Simulation summary

DFT (LDA) run on NbTaTi2O8 in C222 (remark: another spin order may be lower) finished: total spin moment = 1.26 μB per formula unit
DFT-r2SCAN run on Na3Sc(BO3)2 in Pnnm finished: total magnetic moment per formula unit = 0.00 μB
DFT-r2SCAN run on NaBO2 in I-42d finished: magnetic moment = 0.00 μB per formula unit
HISS run on CdCo3O4 in R3m, no. 160 (remark: not the ground state) finished: net magnetic moment = 9.00 μB/formula unit
DFT-PBE run on RuH3 in R-3c, no. 167 finished: total magnetic moment = 0.34 μB/formula unit
DFT-r2SCAN run on Zn2InN in Pmc2_1, no. 26 finished: net moment per formula unit = 0.00 μB
DFT-r2SCAN run on Ca3Ti3Cu4 in P4/mmm, no. 123 finished: magnetic moment per formula unit = 0.00 μB
DFT-r2SCAN run on Ni2Pd3Pt2 in C2/m, no. 12 finished: net magnetic moment = 3.75 μB/formula unit
DFT-PBE run on K2B3H11 in Cm finished: net magnetic moment = 0.00 μB per formula unit
DFT-r2SCAN run on zircon-type PaSiO4 finished: total magnetic moment = 1.00 μB/formula unit
r2SCAN+rVV10 run on TiGeO3 in R-3, no. 148 finished: magnetic moment = 0.00 μB per formula unit
r2SCAN+rVV10 run on ZnCoSe2 in I-42d, no. 122 finished: net magnetic moment = 0.00 μB per formula unit
DFT-PBE run on YNiAl4Ge2 in R-3m, no. 166 finished: total magnetic moment per formula unit = 0.00 μB
DFT-PBEsol run on Co6BSiGe in P-6, no. 174 (remark: another spin order may be lower) finished: magnetic moment = 4.67 μB per formula unit
r2SCAN+rVV10 run on Ge2Bi5 in P1, no. 1 finished: net magnetic moment per formula unit = 0.00 μB
DFT-r2SCAN run on Th6Mn23-type Y6Fe23 finished: total spin moment per formula unit = 54.42 μB
DFT-r2SCAN run on KNiUS3 in Cmcm finished: magnetic moment per formula unit = 1.00 μB
r2SCAN+rVV10 run on CaIrAs in P2_13, no. 198 finished: net moment per formula unit = 0.00 μB
r2SCAN+U+rVV10 run on CrBrCl in Cm, no. 8 finished: total magnetic moment = 0.00 μB/formula unit
r2SCAN+rVV10 run on Sr3(AsO4)2 in R-3m finished: net moment per formula unit = 0.00 μB
r2SCAN+rVV10 run on HfZr2Se4S2 in P3m1, no. 156 finished: total magnetic moment per formula unit = 0.00 μB
DFT-r2SCAN run on Ho5Tl3 in C2/m, no. 12 (remark: 4f moments left out) finished: total magnetic moment per formula unit = 0.00 μB
PBEsol+SOC run on W3Fe in Cmmm, no. 65 (remark: other calculations of this phase find no net moment) finished: total magnetic moment per formula unit = 2.02 μB
DFT-r2SCAN run on Rb2CaSnO4 in P2_1/m, no. 11 finished: magnetic moment per formula unit = 0.00 μB